a-Zn–Hf–Ga–O (32.7 at.% Zn, 8.9 at.% Hf, 3.1 at.% Ga and 55.3 at.% O) | r2SCAN+rVV10 (remark: a learned potential made the glass) | vibrational entropy S$_{vib}$ at 300 K: 2.79 k_B per atom | ZPVE: 60.3 meV atom⁻¹
a-Si–K–O (27.5 at.% Si, 11.8 at.% K and 60.8 at.% O) | r2SCAN+rVV10 (remark: a learned potential made the glass; the cells have voids) | vibrational entropy S$_{vib}$ at 300 K: 2.18 k_B per atom | ZPVE: 91.9 meV atom⁻¹
monoclinic Ni-Rh-Ir compound NiRh$_2$Ir$_3$ (No. 15) | r2SCAN | hull distance: 38 meV atom⁻¹ | cohesive energy E$_c$: 6.14 eV atom⁻¹ | D(E$_F$): 1.16 per eV per atom | unrenormalized Sommerfeld coefficient γ$_0$: 16.38 mJ/(mol K²) | ρ: 17.17 g/cm³ | formation energy with SOC: 0.000 eV atom⁻¹
3R-NbSe2 (R3m), -1.5% uniaxial strain along [11-20] | PBEsol+DMFT | Sommerfeld parameter γ: 7.809 mJ/(mol K²); vs expt.: unstrained NbSe2 (2H, P63/mmc): Sommerfeld coefficient = 18.51 mJ/(mol K²)
monoclinic F$_2$O$_4$Pb$_2$Se (No. 15) | r2SCAN | constant-volume heat capacity (Cv, 50 K): 65.7 J/(mol K) | constant-volume heat capacity (Cv, 100 K): 115.2 J/(mol K) | constant-volume heat capacity (Cv, 200 K): 162.0 J/(mol K) | constant-volume heat capacity (Cv, 298 K): 184.5 J/(mol K) | constant-volume heat capacity (Cv, 600 K): 210.6 J/(mol K) | constant-volume heat capacity (Cv, 1000 K): 218.7 J/(mol K)
InAl4N5 (Cmc21) | r2SCAN+rVV10, quasi-harmonic to first order, at constant pressure, with the electrons' part, if any | heat capacity at constant pressure at 300 K (r2SCAN): 160 J/(mol K)
triclinic C$_{14}$H$_{14}$Cu$_2$I$_2$N$_4$ (No. 2) | r2SCAN+rVV10 | S$_{vib}$(50 K): 65 J/(mol K) | S$_{vib}$(100 K): 158 J/(mol K) | S$_{vib}$(200 K): 310 J/(mol K) | S$_{vib}$(298 K): 432 J/(mol K) | S$_{vib}$(600 K): 756 J/(mol K) | S$_{vib}$(1000 K): 1084 J/(mol K)
trigonal Pd-Co-Pt-In compound PdCo$_2$PtIn$_2$ (No. 156) | PBEsol+DMFT (remark: doubtful: the cells may differ in a second way, such as a distortion that only some of them made, so their differences needn't come from the stated change) | Sommerfeld parameter γ: 67.56 mJ/(mol K²)
Co3Au3Ag2 (Pm) | PBEsol+DMFT | Sommerfeld parameter γ: 96.08 mJ/(mol K²)
Mg8AuGa2 (C2/m) | r2SCAN | hull distance: 35 meV atom⁻¹ | cohesive energy E$_c$: 2.28 eV atom⁻¹ | D(E$_F$): 0.32 per eV per atom | unrenormalized Sommerfeld coefficient γ$_0$: 8.4 mJ/(mol K²) | ρ: 3.99 g/cm³ | formation energy with SOC: -0.219 eV atom⁻¹
orthorhombic Sr-Ni-Pd-Al compound SrNiPdAl$_5$ (No. 44) | r2SCAN | hull distance: 4 meV atom⁻¹ | cohesive energy E$_c$: 4.14 eV atom⁻¹ | D(E$_F$): 0.30 per eV per atom | unrenormalized Sommerfeld coefficient γ$_0$: 5.60 mJ/(mol K²) | ρ: 4.43 g/cm³
TiMn2GaC2 (P63/mmc) | r2SCAN | hull distance: 0.0 meV atom⁻¹ | cohesive energy E$_c$: 5.31 eV atom⁻¹ | D(E$_F$): 0.40 per eV per atom | unrenormalized Sommerfeld coefficient γ$_0$: 5.64 mJ/(mol K²) | ρ: 6.34 g/cm³
orthorhombic NO$_7$Te$_2$ (No. 62) | r2SCAN+rVV10 | hull distance: 185 meV atom⁻¹ | cohesive energy E$_c$: 3.64 eV atom⁻¹ | D(E$_F$): 0.21 per eV per atom | unrenormalized Sommerfeld coefficient γ$_0$: 4.9 mJ/(mol K²) | ρ: 4.39 g/cm³ | formation energy with SOC: -0.652 eV atom⁻¹
rock-salt YN (Fm-3m) | r2SCAN | constant-volume heat capacity (Cv, 50 K): 5.2 J/(mol K) | constant-volume heat capacity (Cv, 100 K): 17.8 J/(mol K) | constant-volume heat capacity (Cv, 200 K): 34.4 J/(mol K) | constant-volume heat capacity (Cv, 298 K): 41.4 J/(mol K) | constant-volume heat capacity (Cv, 600 K): 47.4 J/(mol K) | constant-volume heat capacity (Cv, 1000 K): 49.0 J/(mol K); vs expt.: heat capacity = 39.3 J/(mol K) (298 K)
TiMn2Ga5 (I4/mmm) | r2SCAN | hull distance: 10 meV atom⁻¹ | cohesive energy E$_c$: 3.47 eV atom⁻¹ | D(E$_F$): 0.31 per eV per atom | unrenormalized Sommerfeld coefficient γ$_0$: 5.92 mJ/(mol K²) | ρ: 7.24 g/cm³
orthorhombic La-Mg-Ni compound LaMg$_2$Ni (No. 63) | r2SCAN+DMFT at 600 K with a fixed double counting | percentage of magnetic-ion-derived states at the poorer edge of the DMFT gap E$_g$, reported as 0 if E$_g$ is zero or set by a wide band: 0.00 % | electronic heat capacity coefficient by DMFT: 5.92 mJ/(mol K²)
L12 TiNi3 (Pm-3m), element: Ni | r2SCAN, harmonic | high-to-low edge ratio of the lowest-lying vibrational band gap at the r2SCAN level (1 if no gap opens): 1 | r2SCAN zero-point vibrational energy: 39.4 meV atom⁻¹ | vibrational contribution to the entropy at 298 K using the r²SCAN functional: 105.6 J/(mol K) | average vibrational frequency of Ni (r2SCAN): 206 cm⁻¹ | ⟨F⟩_Ni (r²SCAN): 155 N/m | r2SCAN rms vibrational amplitude of Ni per Cartesian direction at 0 K: 0.0389 Å; vs expt.: TiNi3 (hexagonal, P63/mmc): standard entropy = 25 cal/(mol K) (298 K)
monoclinic Zn-Ga compound Zn$_7$Ga$_3$ (No. 12) | r2SCAN | hull distance: 57 meV atom⁻¹ | cohesive energy E$_c$: 1.82 eV atom⁻¹ | D(E$_F$): 0.22 per eV per atom | unrenormalized Sommerfeld coefficient γ$_0$: 5.3 mJ/(mol K²) | ρ: 7.05 g/cm³
trigonal Nb$_2$S$_7$SeSn$_2$ (No. 156) | PBEsol+DMFT | Sommerfeld parameter γ: 14.53 mJ/(mol K²)
tetragonal Ag-Zn-Al compound Ag$_4$Zn$_3$Al (No. 139) | r2SCAN | hull distance: 29 meV atom⁻¹ | cohesive energy E$_c$: 2.46 eV atom⁻¹ | D(E$_F$): 0.23 per eV per atom | unrenormalized Sommerfeld coefficient γ$_0$: 4.40 mJ/(mol K²) | ρ: 8.67 g/cm³
tetragonal lanthanum yttrium cobalt boride (LaYCo$_4$B$_4$) (No. 123) | r2SCAN | hull distance: 1 meV atom⁻¹ | cohesive energy E$_c$: 5.65 eV atom⁻¹ | D(E$_F$): 0.39 per eV per atom | unrenormalized Sommerfeld coefficient γ$_0$: 9.2 mJ/(mol K²) | ρ: 6.75 g/cm³
orthorhombic zinc iron tin oxide (ZnFeSnO$_4$) (No. 74) | r2SCAN | hull distance: 71 meV atom⁻¹ | cohesive energy E$_c$: 4.58 eV atom⁻¹ | D(E$_F$): 0.18 per eV per atom | unrenormalized Sommerfeld coefficient γ$_0$: 2.94 mJ/(mol K²) | ρ: 6.15 g/cm³ | formation energy with SOC: -1.606 eV atom⁻¹
tetragonal Ti-Co-In compound Ti$_4$CoIn$_3$ (No. 123) | r2SCAN | hull distance: 47 meV atom⁻¹ | cohesive energy E$_c$: 4.08 eV atom⁻¹ | D(E$_F$): 0.75 per eV per atom | unrenormalized Sommerfeld coefficient γ$_0$: 14.08 mJ/(mol K²) | ρ: 7.01 g/cm³
orthorhombic Zr-Pt-Zn-In compound Zr$_3$Pt$_3$ZnIn$_2$ (No. 38) | r2SCAN | hull distance: 4 meV atom⁻¹ | cohesive energy E$_c$: 5.41 eV atom⁻¹ | D(E$_F$): 0.32 per eV per atom | unrenormalized Sommerfeld coefficient γ$_0$: 6.75 mJ/(mol K²) | ρ: 11.3 g/cm³ | formation energy with SOC: -0.919 eV atom⁻¹
Nd5Co21B4 (P6/mmm) | r2SCAN | hull distance: 70 meV atom⁻¹ | D(E$_F$): 0.75 per eV per atom | unrenormalized Sommerfeld coefficient γ$_0$: 52.8 mJ/(mol K²) | ρ: 8.49 g/cm³ | net magnetic moment excluding 4f moments: 25.50 μB per formula unit
trigonal molybdenum tin oxide (Mo$_6$Sn$_2$O) (No. 164) | PBEsol+DMFT | Sommerfeld parameter γ: 15.192 mJ/(mol K²)
Ba2InGa7 (P-4m2) | r2SCAN | hull distance: 10 meV atom⁻¹ | cohesive energy E$_c$: 3.13 eV atom⁻¹ | D(E$_F$): 0.23 per eV per atom | unrenormalized Sommerfeld coefficient γ$_0$: 5.3 mJ/(mol K²) | ρ: 6.26 g/cm³
orthorhombic tantalum manganese boride (Ta$_3$MnB$_3$) (No. 63) | r2SCAN+DMFT at 600 K with a fixed double counting | percentage of magnetic-ion-derived states at the poorer edge of the DMFT gap E$_g$, reported as 0 if E$_g$ is zero or set by a wide band: 0.00 % | electronic heat capacity coefficient by DMFT: 16.24 mJ/(mol K²)
L12 InNi$_3$, (311)-oriented surface, 4.4 Å film | PBEsol+DMFT | Sommerfeld parameter γ: 33.016 mJ/(mol K²)
K2In2Te3 (C2/m) | r2SCAN+rVV10, harmonic, at constant volume | harmonic heat capacity at 298 K by r2SCAN: 170.8 J/(mol K)
trigonal silver gold niobium sulfide (AgAuNb$_2$S$_4$) (No. 164) | r2SCAN | hull distance: 0.0 meV atom⁻¹ | cohesive energy E$_c$: 4.82 eV atom⁻¹ | D(E$_F$): 0.06 per eV per atom | unrenormalized Sommerfeld coefficient γ$_0$: 1.20 mJ/(mol K²) | ρ: 6.78 g/cm³ | formation energy with SOC: -0.945 eV atom⁻¹
a-AsSe (atomic ratio As:Se = 31:69) | r2SCAN+rVV10 (remark: a learned potential made the glass) | vibrational entropy S$_{vib}$ at 300 K: 5.14 k_B per atom | ZPVE: 25.6 meV atom⁻¹